First-principles data

## orthorhombic molybdenum trisulfide (MoS3) [No. 62]
rVV10 results
remark: without LO-TO splitting
highest optical phonon frequency at Γ: 520 cm^-1

## tetragonal YAg2Zn2 [No. 139], ε_biax = +1.2% in the (110) plane
PET-OMat-S (machine-learned potential) results
remark: without LO-TO splitting
highest optical phonon frequency at Γ: 216 cm^-1

## monoclinic Ga2Al4N3As3 [No. 8], +1.6% [100] uniaxial strain
DFT (PBEsol) results
remark: without LO-TO splitting
highest optical phonon frequency at Γ: 672 cm^-1

## cubic Rb2SeCl6 [No. 225]
DFT (PBEsol) results
remark: without LO-TO splitting
highest optical phonon frequency at Γ: 284 cm^-1